Computed values

With r2SCAN+rVV10, we obtain for ZnRu$_{2}$(NH$_{3}$)$_{6}$Br$_{7}$ [P2$_{1}$/m] a valence band edge splitting ΔE$_{v}$ between spin channels of 0.09 eV and an opposite-spin conduction band edge above the CBM of 1.27 eV.
Calculations on FeZr$_{3}$F$_{15}$ [R-3c] with r2SCAN+U yield a valence band edge splitting ΔE$_{v}$ between spin channels of 0.20 eV and an opposite-spin conduction band edge above the CBM of 1.85 eV.